crystal; space group; case; functional; defect's donor level by DD-RSH-CAM, below the conduction-band bottom [eV]; defect's acceptor level by DD-RSH-CAM, above the valence-band top [eV]; defect's deepest level by DD-RSH-CAM, from the nearer band edge [eV]
cubic Zn₄Se₃S; P-43m, No. 215; Clᵢ defect; the study of a defect in DD-RSH-CAM (with r²SCAN's lattice and size correction); 1.57; 1.65; 1.57